Simulation summary

1. ZnAs2 (space group P21/c), self-trapped hole: r²SCAN (remark: no self-trapped carrier was found) polaron binding energy 0.00 eV
2. Ca2SnO4 (space group Imma, #74), self-trapped hole (STH): r²SCAN polaron binding energy 0.35 eV, level energy relative to the VBM (E − E_VBM) 1.31 eV, lattice deformation energy 0.96 eV, hopping activation energy E_a 0.13 eV